Simulation summary

NaErO2 (C2/c), Er vacancy, site 4e at 0 0.31 0.25 by r2SCAN with HSE06 band edges (remark: further charges may be stable) => zero phonon line (electron capture at charge -2) 3.66 eV, relaxation energy (electron capture at charge -2) 1.29 eV, mean phonon energy (electron capture at charge -2) 43 meV, lower bound on the Huang Rhys factor (electron capture at charge -2) 30.2, classical barrier to nonradiative capture (electron capture at charge -2) 1.10 eV, emission peak if radiative (electron capture at charge -2) 2.37 eV
monoclinic Tm4O4(BO3)Cl (P2_1/c), O_{i} by r2SCAN with HSE06 band edges => zero phonon line (electron capture at charge -1) 3.84 eV, relaxation energy (electron capture at charge -1) 1.58 eV, mean phonon energy (electron capture at charge -1) 64 meV, lower bound on the Huang Rhys factor (electron capture at charge -1) 24.7, classical barrier to nonradiative capture (electron capture at charge -1) 0.80 eV, emission peak if radiative (electron capture at charge -1) 2.25 eV
cubic Cu6TaNbSe8 (F-43m), V_{Se}, Wyck. 16e, frac. coords [0.62, 0.62, 0.62] by r2SCAN with HSE06 band edges => zero phonon line (electron capture at charge +1) 1.36 eV, relaxation energy (electron capture at charge +1) 0.37 eV, mean phonon energy (electron capture at charge +1) 9 meV, lower bound on the Huang Rhys factor (electron capture at charge +1) 40.5, classical barrier to nonradiative capture (electron capture at charge +1) 0.66 eV, emission peak if radiative (electron capture at charge +1) 0.99 eV
tetragonal ordered Mg0.75Zn0.25O (P4/mmm), N_{O}, Wyckoff position 1d (0.5, 0.5, 0.5) by r2SCAN with HSE06 band edges => zero phonon line (electron capture at charge 0) 2.93 eV, relaxation energy (electron capture at charge 0) 0.88 eV, mean phonon energy (electron capture at charge 0) 65 meV, lower bound on the Huang Rhys factor (electron capture at charge 0) 13.5, emission peak if radiative (electron capture at charge 0) 2.05 eV